First-principles data

r2SCAN+U predicts that BiMnIrO6 (space group P42nm) has a quadrupole coupling size (Mn) of 11.5 MHz and a highest NQR line (Mn) of 3.18 MHz.
DFT (r2SCAN) predicts that CrIrPd2 (space group P4/mmm) has a quadrupole coupling size (Pd) of 53.3 MHz and a highest NQR line (Pd) of 15.2 MHz.
r2SCAN+rVV10 gives (C4H10N2)(C6H6O2) (space group P-1) a quadrupole coupling size (N) of 4.38 MHz and a highest NQR line (N) of 3.53 MHz.
DFT (r2SCAN) gives La6TaO12 (space group R-3) a quadrupole coupling size (Ta) of 1664 MHz and a highest NQR line (Ta) of 357 MHz.
DFT (r2SCAN) gives La2Zn3GaAl4 (space group P-4m2) a quadrupole coupling size (Ga) of 23.8 MHz and a highest NQR line (Ga) of 11.9 MHz.
r2SCAN+rVV10 gives La3GdO (space group Pm-3m) a quadrupole coupling size (O) of 0.054 MHz and a highest NQR line (O) of 0.016 MHz.
DFT (r2SCAN) predicts that Sc8InGa2 (space group Immm) has a quadrupole coupling size (Ga) of 20.0 MHz and a highest NQR line (Ga) of 11.3 MHz.
DFT (r2SCAN) predicts that HfCr2 (space group Fd-3m) has a quadrupole coupling size (Cr) of 5.49 MHz and a highest NQR line (Cr) of 3.05 MHz.
r2SCAN+rVV10 predicts that KNaTeBr6 (space group P312) has a quadrupole coupling size (Br) of 292 MHz and a highest NQR line (Br) of 146 MHz.
DFT (r2SCAN) gives ScMg2Au4Zn (space group R-3m) a quadrupole coupling size (Mg) of 2.32 MHz, a highest NQR line (Mg) of 0.696 MHz, a field gradient Vzz (Zn) of -0.33 ×10²¹ V/m², a field gradient's asymmetry (Zn) of 0.00, a quadrupole coupling size (Zn) of 0.981 MHz and a highest NQR line (Zn) of 0.294 MHz.
r2SCAN+rVV10 gives CsLiYCl5 (space group C2/c) a quadrupole coupling size (Li) of 0.034 MHz, a highest NQR line (Li) of 0.018 MHz, a field gradient Vzz (Y) of -2.44 ×10²¹ V/m² and a field gradient's asymmetry (Y) of 0.82.
DFT (r2SCAN) predicts that Rb2Cu2ScS4 (space group C2/m) has a quadrupole coupling size (Cu) of 25.3 MHz, a highest NQR line (Cu) of 14.5 MHz, a field gradient Vzz (Sc) of 2.31 ×10²¹ V/m², a field gradient's asymmetry (Sc) of 0.17, a quadrupole coupling size (Sc) of 12.3 MHz and a highest NQR line (Sc) of 2.62 MHz.
r2SCAN+rVV10 gives C13H17NO (space group P21) a quadrupole coupling size (N) of 3.50 MHz and a highest NQR line (N) of 2.82 MHz.
DFT (r2SCAN) gives BaTi2P2O (space group P4/mmm) a quadrupole coupling size (Ti) of 42.0 MHz, a highest NQR line (Ti) of 9.00 MHz, a field gradient Vzz (P) of -1.01 ×10²¹ V/m², a field gradient's asymmetry (P) of 0.00, a field gradient Vzz (O) of -0.28 ×10²¹ V/m² and a field gradient's asymmetry (O) of 0.33.
DFT (r2SCAN) gives Ta2Ru3Ga (space group Cmmm) a quadrupole coupling size (Ga) of 12.5 MHz and a highest NQR line (Ga) of 6.37 MHz.
DFT (r2SCAN) predicts that Ba2Ir5B4 (space group Fmmm) has a quadrupole coupling size (B) of 0.648 MHz and a highest NQR line (B) of 0.342 MHz.
DFT (r2SCAN) gives calcium iridate (space group R-3c) a quadrupole coupling size (O) of 7.42 MHz and a highest NQR line (O) of 2.22 MHz.
DFT (r2SCAN) gives calcium nitride fluoride (space group R-3m) a quadrupole coupling size (N) of 0.740 MHz, a highest NQR line (N) of 0.555 MHz, a field gradient Vzz (F) of -1.30 ×10²¹ V/m² and a field gradient's asymmetry (F) of 0.00.
DFT (r2SCAN) predicts that CsSc(HPO4)2 (space group P21/c) has a quadrupole coupling size (Sc) of 6.09 MHz and a highest NQR line (Sc) of 1.18 MHz.
DFT (r2SCAN) gives La3Ni2PtSn3 (space group P-62m) a quadrupole coupling size (Ni) of 31.6 MHz, a highest NQR line (Ni) of 15.8 MHz, a field gradient Vzz (Sn) of 9.35 ×10²¹ V/m² and a field gradient's asymmetry (Sn) of 0.54.
DFT (r2SCAN) gives Ta2NbSe4 (space group C2/m) a quadrupole coupling size (Nb) of 12.4 MHz and a highest NQR line (Nb) of 1.97 MHz.
r2SCAN+U gives MgNiGe2O6 (space group C2/c) a quadrupole coupling size (Ni) of 2.95 MHz, a highest NQR line (Ni) of 1.48 MHz, a field gradient Vzz (Ge) of -9.79 ×10²¹ V/m², a field gradient's asymmetry (Ge) of 0.70, a quadrupole coupling size (Ge) of 46.4 MHz and a highest NQR line (Ge) of 7.42 MHz.
DFT (r2SCAN) predicts that Ta4InAlC2 (space group P-6m2) has a quadrupole coupling size (Al) of 14.4 MHz, a highest NQR line (Al) of 4.33 MHz, a field gradient Vzz (C) of 0.21 ×10²¹ V/m² and a field gradient's asymmetry (C) of 0.00.
DFT (r2SCAN) gives BaCaNi3Ge2 (space group Pmma) a quadrupole coupling size (Ca) of 2.36 MHz and a highest NQR line (Ca) of 0.458 MHz.